Computed values

## MnTa4S8 (P6_3/mmc)
r2SCAN results
shear modulus of elasticity: 51.5 GPa
Young's modulus of elasticity: 125 GPa
Poisson ratio (ν): 0.21
mass per unit volume: 7.08 g/cc
bulk modulus (K): 62.9 GPa
A^U: 1.3

## Pt6AuGa (P4/mmm)
r2SCAN results
shear modulus of elasticity: 42.8 GPa
Young's modulus of elasticity: 121 GPa
Poisson ratio (ν): 0.42
mass per unit volume: 19.4 g/cc
bulk modulus (K): 239 GPa
A^U: 1.2

## Hf4PdAg (P4/mmm)
r2SCAN results
shear modulus of elasticity: 51 GPa
Young's modulus of elasticity: 134 GPa

## GeAs2S6 (R3)
r2SCAN+rVV10 results
shear modulus of elasticity: 16 GPa
Young's modulus of elasticity: 40 GPa

## Hf3Ni2CuAl3 (P-62m)
r2SCAN results
shear modulus of elasticity: 49.7 GPa
Young's modulus of elasticity: 134 GPa
Poisson ratio (ν): 0.35
mass per unit volume: 9.39 g/cc
bulk modulus (K): 151 GPa
A^U: 24

## Cs2AgIn3Te6 (C2/c)
r2SCAN+rVV10 results
shear modulus of elasticity: 7 GPa
Young's modulus of elasticity: 20 GPa

## Bi4Mn3ScO12 (C2)
r2SCAN results
shear modulus of elasticity: 59 GPa
Young's modulus of elasticity: 148 GPa

## FeTi2VO6 (P1)
r2SCAN+U results
shear modulus of elasticity: 80 GPa
Young's modulus of elasticity: 211 GPa